First-principles data

At the r2SCAN+U level, Fr2NpF6 (P-3m1, #164) shows a ΔE_hull of 0.0 meV per atom and a ρ of 6.68 g/cm³. At the r2SCAN meta-GGA level, Ca8InAl2 (Immm, #71) shows a PDOS(EF) of calcium 3d orbitals per eV per atom of Ca of 0.34, a PDOS(EF) of indium 5s orbitals per eV per atom of In of 0.004, a PDOS(EF) of indium 5p orbitals per eV per atom of In of 0.21 and a PDOS(EF) of aluminum 3p orbitals per eV per atom of Al of 0.15. According to r2SCAN+rVV10, the (11-1) surface of AsTeSe4 (C2/m) (ending in AsTe over Se and, on the other side, ending in Se over Se and Se) has an average surface energy of 0.28 J/m² and a mean direction-averaged surface stress (tensile positive) of -1.2 N/m. According to HSE06, on the structure from r2SCAN, Gd3InO6 (R-3) has an ε∞ (HSE06) of 3.76.